DFT results

Formula & Symmetry & System & Functional & Remark & Result \\
\hline
SrMg$_{4}$Ga$_{2}$ (010) & Cmmm & top layer 2 Mg, then Ga & DFT-r2SCAN & - & electron work function 3.54 eV \\
KLi$_{3}$PbO$_{4}$ & P-1 & holes & r2SCAN with spin–orbit coupling & The holes are so heavy that they may hop rather than move in bands, which the calculation assumes & Seebeck coefficient S at room temperature and doping concentration 1e+18 cm⁻³ 767 μV K⁻¹; Seebeck coefficient S at room temperature and doping concentration 1e+19 cm⁻³ 568 μV K⁻¹; Seebeck coefficient S at room temperature and doping concentration 1e+20 cm⁻³ 371 μV K⁻¹; Seebeck coefficient S at room temperature and doping concentration 1e+21 cm⁻³ 178 μV K⁻¹ \\